Simulation summary

We ran PBEsol+DMFT on PdAuCu2 intermetallic (R3m, No. 160) and found that its Sommerfeld coefficient γ is 2.964 mJ/(mol K²).

We ran PBEsol+DMFT on manganese (Mn) (Pm-3n, No. 223) and found that its Sommerfeld coefficient γ is 7.964 mJ/(mol K²). In the lab, Mn (phase not stated) shows a Sommerfeld coefficient of 13.8 mJ/(mol K²) (2 to 4 K).

We ran PBEsol+DMFT on NbMoWReSe8 (Pmm2) (-0.75% biaxial strain in the (010) plane) and found that its Sommerfeld coefficient γ is 14.83 mJ/(mol K²).

We ran PBEsol+DMFT on Y8Pd intermetallic (P-62m, No. 189) (-2.4% biaxial strain in the (0001) plane) and found that its Sommerfeld coefficient γ is 27.261 mJ/(mol K²).

When 2H-niobium diselenide (NbSe2) (+1% uniaxial strain along [11-20]) is calculated with PBEsol+DMFT, the Sommerfeld coefficient γ is 8.562 mJ/(mol K²). Measurements on unstrained NbSe2 (P63/mmc) find a Sommerfeld coefficient of 20.49 mJ/(mol K²).

When V4MoAl intermetallic (P4/mmm, No. 123) is calculated with PBEsol+DMFT, the Sommerfeld coefficient γ is 12.042 mJ/(mol K²).

We ran PBEsol+DMFT on Ta2TiN3 (P63/mmc) and found that its Sommerfeld coefficient γ is 9.114 mJ/(mol K²).

When a (110) slab of Mg3VRh4 intermetallic (P4/mmm, No. 123) (4.3 Å film) is calculated with PBEsol+DMFT, the Sommerfeld coefficient γ is 20.544 mJ/(mol K²).